Compound; Symmetry; Functional; Small-sphere absorption in water over the 400–700 nm range [μm²/μm³]; Small-sphere absorption in water over the 700–1350 nm range [μm²/μm³]
orthorhombic AgRu2Sc8; Imm2; DFT (r2SCAN); 14; 4.4
hexagonal GeInMg; P-62m; DFT (r2SCAN); 7.7; 2.7
orthorhombic BaGaPt2; Pmmn; DFT (r2SCAN); 20; 4.7
tetragonal GaNi2Pd; P4/mmm; DFT (r2SCAN); 15; 3.0
SrCaPd2Ga2; P-3m1; DFT (r2SCAN); 37; 6.8
orthorhombic Al3Nb2Zn3; Pmmm; DFT (r2SCAN); 13; 7.9
trigonal Cu3Ni4Ti2; P-3m1; DFT (r2SCAN); 11; 4.8
hexagonal CuHf3Pd2Zn3; P-62m; DFT (r2SCAN); 15; 4.9